Compound; Symmetry; System; Method; Result; measured
Ti3 W5; Im-3m, no. 229; -; PET-OMAD-S (machine-learned potential); "wavenumber of the lowest-lying optical phonon at the Brillouin zone centre (negative if imaginary) 111.4 cm⁻¹; orientation-averaged linear thermal expansion coefficient αL(300 K) 6.930 ppm/°C; Grüneisen parameter at 300 K 1.732; Cp at 300 K 189.60 J/(mol K); third-law entropy at 298.15 K 268.80 J/(mol K)"; -
SiSSe; I212121; -; PET-OMAD-S (machine-learned potential); "wavenumber of the lowest-lying optical phonon at the Brillouin zone centre (negative if imaginary) 63.68 cm⁻¹; orientation-averaged linear thermal expansion coefficient αL(300 K) 21.50 ppm/°C; Grüneisen parameter at 300 K 0.940; Cp at 300 K 65.43 J/(mol K); third-law entropy at 298.15 K 86.85 J/(mol K)"; -
CaLaAgCu; F-43m; -; r²SCAN; "wavenumber of the lowest-lying optical phonon at the Brillouin zone centre (negative if imaginary) 55.44 cm⁻¹; orientation-averaged linear thermal expansion coefficient αL(300 K) 15.92 ppm/°C; Grüneisen parameter at 300 K 1.490; Cp at 300 K 101.76 J/(mol K); third-law entropy at 298.15 K 188.64 J/(mol K)"; -
Au1 Pd1; Pmma, no. 51; -; PET-OMAD-S (machine-learned potential); "wavenumber of the lowest-lying optical phonon at the Brillouin zone centre (negative if imaginary) 66.18 cm⁻¹; orientation-averaged linear thermal expansion coefficient αL(300 K) 10.78 ppm/°C; Grüneisen parameter at 300 K 2.303; Cp at 300 K 49.34 J/(mol K); third-law entropy at 298.15 K 78.94 J/(mol K)"; -
Al2 Ga1 N3; Imm2, no. 44; -; PBEsol; "wavenumber of the lowest-lying optical phonon at the Brillouin zone centre (negative if imaginary) 211.2 cm⁻¹; ε∞ (isotropic average) 4.980; orientation-averaged linear thermal expansion coefficient αL(300 K) 3.304 ppm/°C; Grüneisen parameter at 300 K 0.790; Cp at 300 K 96.78 J/(mol K); third-law entropy at 298.15 K 74.34 J/(mol K)"; -
ZrRhSi; Pnma; -; PBEsol; "wavenumber of the lowest-lying optical phonon at the Brillouin zone centre (negative if imaginary) 124.8 cm⁻¹; orientation-averaged linear thermal expansion coefficient αL(300 K) 7.292 ppm/°C; Grüneisen parameter at 300 K 1.761; Cp at 300 K 69.57 J/(mol K); third-law entropy at 298.15 K 83.49 J/(mol K)"; -
RhCu; P4/nmm; -; PBEsol; "wavenumber of the lowest-lying optical phonon at the Brillouin zone centre (negative if imaginary) 128.9 cm⁻¹; orientation-averaged linear thermal expansion coefficient αL(300 K) 9.922 ppm/°C; Grüneisen parameter at 300 K 1.990; Cp at 300 K 49.10 J/(mol K); third-law entropy at 298.15 K 63.36 J/(mol K)"; -
hexagonal Na3P; P63/mmc; -; PBEsol; "wavenumber of the lowest-lying optical phonon at the Brillouin zone centre (negative if imaginary) 86.22 cm⁻¹; orientation-averaged linear thermal expansion coefficient αL(300 K) 30.25 ppm/°C; basal-plane linear expansion coefficient α⊥ at 300 K 35.54 ppm/°C; c-axis coefficient of thermal expansion (CTE) at 300 K 19.68 ppm/°C; Grüneisen parameter at 300 K 1.380; Cp at 300 K 98.44 J/(mol K)"; -
Cu1 In1 Mg1; F-43m, no. 216; -; PET-OMAD-S (machine-learned potential); "wavenumber of the lowest-lying optical phonon at the Brillouin zone centre (negative if imaginary) 149.2 cm⁻¹; orientation-averaged linear thermal expansion coefficient αL(300 K) 21.00 ppm/°C; Grüneisen parameter at 300 K 1.862; Cp at 300 K 74.01 J/(mol K); third-law entropy at 298.15 K 111.99 J/(mol K)"; -
SnSi4C5; I-4; -; r²SCAN; "wavenumber of the lowest-lying optical phonon at the Brillouin zone centre (negative if imaginary) 233.1 cm⁻¹; orientation-averaged linear thermal expansion coefficient αL(300 K) 2.689 ppm/°C; Grüneisen parameter at 300 K 0.786; Cp at 300 K 144.3 J/(mol K); third-law entropy at 298.15 K 101.9 J/(mol K)"; -
scandium(III) selenide (Sc2Se3); R-3c, no. 167; -; r²SCAN; "wavenumber of the lowest-lying optical phonon at the Brillouin zone centre (negative if imaginary) 84.54 cm⁻¹; orientation-averaged linear thermal expansion coefficient αL(300 K) 8.882 ppm/°C; Grüneisen parameter at 300 K 1.192; Cp at 300 K 119.05 J/(mol K); third-law entropy at 298.15 K 171.80 J/(mol K)"; -
Ca1 Mg2 P2; P-3m1, no. 164; -; PBEsol; "wavenumber of the lowest-lying optical phonon at the Brillouin zone centre (negative if imaginary) 164.7 cm⁻¹; orientation-averaged linear thermal expansion coefficient αL(300 K) 12.49 ppm/°C; basal-plane linear expansion coefficient α⊥ at 300 K 10.37 ppm/°C; c-axis coefficient of thermal expansion (CTE) at 300 K 16.73 ppm/°C; Grüneisen parameter at 300 K 1.270; Cp at 300 K 113.35 J/(mol K)"; -
MgAgP; P4/nmm; -; r²SCAN; "wavenumber of the lowest-lying optical phonon at the Brillouin zone centre (negative if imaginary) 50.72 cm⁻¹; orientation-averaged linear thermal expansion coefficient αL(300 K) 23.16 ppm/°C; basal-plane linear expansion coefficient α⊥ at 300 K 31.92 ppm/°C; c-axis coefficient of thermal expansion (CTE) at 300 K 5.639 ppm/°C; Grüneisen parameter at 300 K 2.706; Cp at 300 K 74.40 J/(mol K)"; -
LaPdSb; F-43m; -; PET-OMAD-S (machine-learned potential); "wavenumber of the lowest-lying optical phonon at the Brillouin zone centre (negative if imaginary) 108.2 cm⁻¹; orientation-averaged linear thermal expansion coefficient αL(300 K) 13.43 ppm/°C; Grüneisen parameter at 300 K 2.085; Cp at 300 K 75.06 J/(mol K); third-law entropy at 298.15 K 133.71 J/(mol K)"; -
Ca1 Ge1 Mg1; Pnma, no. 62; -; PET-OMAD-S (machine-learned potential); "wavenumber of the lowest-lying optical phonon at the Brillouin zone centre (negative if imaginary) 91.02 cm⁻¹; orientation-averaged linear thermal expansion coefficient αL(300 K) 17.97 ppm/°C; Grüneisen parameter at 300 K 1.467; Cp at 300 K 72.18 J/(mol K); third-law entropy at 298.15 K 97.47 J/(mol K)"; -
Ca1 N2 Zr1; R-3m, no. 166; -; PET-OMAD-S (machine-learned potential); "wavenumber of the lowest-lying optical phonon at the Brillouin zone centre (negative if imaginary) 143.1 cm⁻¹; orientation-averaged linear thermal expansion coefficient αL(300 K) 8.849 ppm/°C; basal-plane linear expansion coefficient α⊥ at 300 K 11.62 ppm/°C; c-axis coefficient of thermal expansion (CTE) at 300 K 3.305 ppm/°C; Grüneisen parameter at 300 K 1.717; Cp at 300 K 80.36 J/(mol K)"; -
AlAsO4; Cmmm; -; PET-OMAD-S (machine-learned potential); "wavenumber of the lowest-lying optical phonon at the Brillouin zone centre (negative if imaginary) 142.1 cm⁻¹; orientation-averaged linear thermal expansion coefficient αL(300 K) 5.940 ppm/°C; Grüneisen parameter at 300 K 1.236; Cp at 300 K 100.20 J/(mol K); third-law entropy at 298.15 K 75.78 J/(mol K)"; -
α-B; R-3m; at 10 GPa; PBEsol; "wavenumber of the lowest-lying optical phonon at the Brillouin zone centre (negative if imaginary) 488.2 cm⁻¹; orientation-averaged linear thermal expansion coefficient αL(300 K) 2.720 ppm/°C; basal-plane linear expansion coefficient α⊥ at 300 K 2.894 ppm/°C; c-axis coefficient of thermal expansion (CTE) at 300 K 2.371 ppm/°C; Grüneisen parameter at 300 K 0.831; Cp at 300 K 10.38 J/(mol K)"; "B (beta, R-3m) at ambient pressure: heat capacity = 2.646 cal/(mol K) (298 K); B (phase not stated) at ambient pressure: linear thermal expansion coefficient = 5 10⁻⁶/K (273 to 373 K); B (β, R-3m) at ambient pressure: linear thermal expansion coefficient = 5 10⁻⁶/K (273 to 373 K), Grüneisen parameter = 1 (high-temperature limit, thermal expansion data)"
Ba3 S1 Se2; Immm, no. 71; -; PET-OMAD-S (machine-learned potential); "wavenumber of the lowest-lying optical phonon at the Brillouin zone centre (negative if imaginary) 65.58 cm⁻¹; orientation-averaged linear thermal expansion coefficient αL(300 K) 14.81 ppm/°C; Grüneisen parameter at 300 K 1.497; Cp at 300 K 149.22 J/(mol K); third-law entropy at 298.15 K 269.22 J/(mol K)"; -
H6 Ru1 Sr2; Fm-3m, no. 225; -; PBEsol; "wavenumber of the lowest-lying optical phonon at the Brillouin zone centre (negative if imaginary) 135.3 cm⁻¹; orientation-averaged linear thermal expansion coefficient αL(300 K) 15.31 ppm/°C; Grüneisen parameter at 300 K 1.377; Cp at 300 K 115.02 J/(mol K); third-law entropy at 298.15 K 130.05 J/(mol K)"; -
Zr2O; P-3m1; -; PBEsol; "wavenumber of the lowest-lying optical phonon at the Brillouin zone centre (negative if imaginary) 107.2 cm⁻¹; orientation-averaged linear thermal expansion coefficient αL(300 K) 7.449 ppm/°C; basal-plane linear expansion coefficient α⊥ at 300 K 5.471 ppm/°C; c-axis coefficient of thermal expansion (CTE) at 300 K 11.40 ppm/°C; Grüneisen parameter at 300 K 1.645; Cp at 300 K 67.92 J/(mol K)"; -
C1 Hf1 N3 Nb3; Pm-3m, no. 221; -; r²SCAN; "wavenumber of the lowest-lying optical phonon at the Brillouin zone centre (negative if imaginary) 126.3 cm⁻¹; orientation-averaged linear thermal expansion coefficient αL(300 K) 10.39 ppm/°C; Grüneisen parameter at 300 K 3.233; Cp at 300 K 165.28 J/(mol K); third-law entropy at 298.15 K 198.16 J/(mol K)"; -
SnPtGe; F-43m; -; r²SCAN; "wavenumber of the lowest-lying optical phonon at the Brillouin zone centre (negative if imaginary) 135.3 cm⁻¹; orientation-averaged linear thermal expansion coefficient αL(300 K) 11.83 ppm/°C; Grüneisen parameter at 300 K 2.096; Cp at 300 K 74.85 J/(mol K); third-law entropy at 298.15 K 124.98 J/(mol K)"; -
Au1 Pd2; Immm, no. 71; -; r²SCAN; "wavenumber of the lowest-lying optical phonon at the Brillouin zone centre (negative if imaginary) 97.86 cm⁻¹; orientation-averaged linear thermal expansion coefficient αL(300 K) 12.54 ppm/°C; Grüneisen parameter at 300 K 2.508; Cp at 300 K 76.86 J/(mol K); third-law entropy at 298.15 K 121.35 J/(mol K)"; -
Hf2 Sn1; I4/mmm, no. 139; -; PBEsol; "wavenumber of the lowest-lying optical phonon at the Brillouin zone centre (negative if imaginary) 146.4 cm⁻¹; orientation-averaged linear thermal expansion coefficient αL(300 K) 8.439 ppm/°C; basal-plane linear expansion coefficient α⊥ at 300 K 6.178 ppm/°C; c-axis coefficient of thermal expansion (CTE) at 300 K 12.96 ppm/°C; Grüneisen parameter at 300 K 1.608; Cp at 300 K 74.64 J/(mol K)"; -
Nb1 Si1; Cmcm, no. 63; -; PBEsol; "wavenumber of the lowest-lying optical phonon at the Brillouin zone centre (negative if imaginary) 184.8 cm⁻¹; orientation-averaged linear thermal expansion coefficient αL(300 K) 7.696 ppm/°C; Grüneisen parameter at 300 K 1.890; Cp at 300 K 44.30 J/(mol K); third-law entropy at 298.15 K 48.94 J/(mol K)"; -
Mo1 Nb2 Ti1; Fm-3m, no. 225; -; r²SCAN; "wavenumber of the lowest-lying optical phonon at the Brillouin zone centre (negative if imaginary) 159.2 cm⁻¹; orientation-averaged linear thermal expansion coefficient αL(300 K) 7.415 ppm/°C; Grüneisen parameter at 300 K 1.667; Cp at 300 K 99.60 J/(mol K); third-law entropy at 298.15 K 136.60 J/(mol K)"; -
Al1 Au1 Ti1; F-43m, no. 216; -; r²SCAN; "wavenumber of the lowest-lying optical phonon at the Brillouin zone centre (negative if imaginary) 228.5 cm⁻¹; orientation-averaged linear thermal expansion coefficient αL(300 K) 7.825 ppm/°C; Grüneisen parameter at 300 K 1.523; Cp at 300 K 68.85 J/(mol K); third-law entropy at 298.15 K 86.22 J/(mol K)"; -
NbP2; C2/m; -; r²SCAN; "wavenumber of the lowest-lying optical phonon at the Brillouin zone centre (negative if imaginary) 175.1 cm⁻¹; orientation-averaged linear thermal expansion coefficient αL(300 K) 5.395 ppm/°C; Grüneisen parameter at 300 K 1.166; Cp at 300 K 64.41 J/(mol K); third-law entropy at 298.15 K 62.76 J/(mol K)"; -
Al2 Co1 Fe1; Fm-3m, no. 225; at a pressure of 15 GPa; r²SCAN; "wavenumber of the lowest-lying optical phonon at the Brillouin zone centre (negative if imaginary) 290.7 cm⁻¹; orientation-averaged linear thermal expansion coefficient αL(300 K) 5.971 ppm/°C; Grüneisen parameter at 300 K 1.433; Cp at 300 K 83.96 J/(mol K); third-law entropy at 298.15 K 73.80 J/(mol K)"; -
ordered Ge0.5Sn0.5; Pmma, no. 51; -; PET-OMAD-S (machine-learned potential); "wavenumber of the lowest-lying optical phonon at the Brillouin zone centre (negative if imaginary) 46.91 cm⁻¹; orientation-averaged linear thermal expansion coefficient αL(300 K) 6.580 ppm/°C; Grüneisen parameter at 300 K 0.695; Cp at 300 K 23.90 J/(mol K); third-law entropy at 298.15 K 39.53 J/(mol K)"; -
Hf3 N1 Zr1; Pm-3m, no. 221; -; PET-OMAD-S (machine-learned potential); "wavenumber of the lowest-lying optical phonon at the Brillouin zone centre (negative if imaginary) 123.7 cm⁻¹; orientation-averaged linear thermal expansion coefficient αL(300 K) 5.581 ppm/°C; Grüneisen parameter at 300 K 1.094; Cp at 300 K 113.00 J/(mol K); third-law entropy at 298.15 K 169.95 J/(mol K)"; -